DFT results

1. LiCuAl2Se4 (I-4): vdW-DF2 volume of the conventional unit cell 388.8 Å³, number of atoms in the cell 16, volume per atom 24.30 Å³
2. S3SeZn4 (P3m1): DFT (PBEsol) conventional cell volume 160.1 Å³, number of formula units Z 1, volume per atom 20.01 Å³
3. CdS4Yb2 thiospinel: optB88-vdW unit cell volume (56 atoms) 1394 Å³, volume per atom 24.90 Å³
4. K2Se3 (Cmc21): r2SCAN+rVV10 cell volume V 597.2 Å³, number of formula units Z 4
5. O3Re (P63/mmc): DFT (PBE) cell volume V 108.0 Å³, number of atoms in the cell 8
6. TaTiSi2 (Amm2): PET-MAD-S 1.6 (machine-learned potential) conventional cell volume (Z = 2) 118.4 Å³
7. AlBN4Sc2 (Pm): MACE-MPA-0 (machine-learned potential) volume of the unit cell 84.42 Å³, number of atoms in the cell 8, volume per atom 10.55 Å³
8. Co4Ga5V (P4/mmm): r2SCAN meta-GGA unit cell volume (10 atoms) 122.3 Å³, volume per atom 12.23 Å³
9. RhSbTh (F-43m): DFT (PBE) unit-cell volume (12 atoms) 303.7 Å³, volume per atom 25.31 Å³
10. B2 YZn (Pm-3m): r2SCAN meta-GGA unit cell volume (2 atoms) 45.17 Å³
11. Co2Fe3Pd5 (C2/m): EAM (force field) conventional cell volume 265.3 Å³, number of atoms in the cell 20, volume per atom 13.26 Å³
12. GeTa2Te2Tl (P63/mmc): r2SCAN+rVV10 conventional cell volume 297.4 Å³, number of formula units Z 2, volume per atom 24.78 Å³
13. wurtzite AlP (P63mc): MACE-MPA-0+D3(BJ) (machine-learned potential) volume of the unit cell (4 atoms) 80.94 Å³
14. LaPb3Te4 (Pm-3m): r2SCAN+rVV10 volume of the unit cell (Z = 1) 277.8 Å³
15. La8P3S5 (R-3m): r2SCAN+rVV10 unit cell volume (hexagonal axes) 1255 Å³, number of atoms in the cell 48
16. Bi3CsMg4 (P4/mmm): DFT-LDA volume of the unit cell (8 atoms) 253.2 Å³
17. Cl3Sb (Pnma): r2SCAN+rVV10 unit cell volume 451.7 Å³, number of formula units Z 4, volume per atom 28.23 Å³
18. CrNi2 (I4/mmm): DFT-LDA cell volume V (6 atoms) 61.33 Å³, volume per atom 10.22 Å³
19. Rb5Cd2As3 (I4/mmm): DFT-LDA unit cell volume (20 atoms) 612.5 Å³
20. AgAuSc (I4mm): r2SCAN meta-GGA cell volume 110.4 Å³, number of formula units Z 2
21. Ca2CrNbO6 (P21/c): r2SCAN+U volume of the conventional unit cell 229.4 Å³, number of atoms in the cell 20
22. Li2CdSnS4 (I-42m): DFT (PBEsol) unit cell volume (16 atoms) 355.2 Å³, volume per atom 22.20 Å³
23. NbNi2Sc (Pm): PET-OMat-S (machine-learned potential) unit cell volume 61.41 Å³, number of atoms in the cell 4, volume per atom 15.35 Å³
24. CuIn6NiPd4 (I4/mmm): DFT (PBEsol) unit-cell volume 398.9 Å³, number of atoms in the cell 24, volume per atom 16.62 Å³
25. cubic H2Lu: r2SCAN meta-GGA unit cell volume 124.5 Å³, number of formula units Z 4
26. LaIrAs2 (R-3m): r2SCAN meta-GGA unit cell volume (hexagonal axes) 247.4 Å³, number of formula units Z 3, volume per atom 20.62 Å³
27. AlAs2B (R3m): DFT (PBE) volume of the unit cell (hexagonal axes) 223.8 Å³, number of formula units Z 3
28. As2In3N (P3m1): MACE-MPA-0 (machine-learned potential) volume of the conventional unit cell 295.4 Å³, number of formula units Z 2
29. orthorhombic PdSi: PET-OMAD-S (machine-learned potential) unit cell volume (8 atoms) 116.2 Å³, volume per atom 14.53 Å³
30. Mo3SnS4Se4 (Pmm2): vdW-DF-cx unit cell volume 249.3 Å³, number of formula units Z 1
31. Hf2MoSi2 (P4/mbm): r2SCAN meta-GGA unit cell volume 165.9 Å³, number of atoms in the cell 10
32. Hg2MgS4Se2Zn3 (Pm): DFT (PBEsol) unit cell volume (Z = 1) 272.6 Å³, volume per atom 22.72 Å³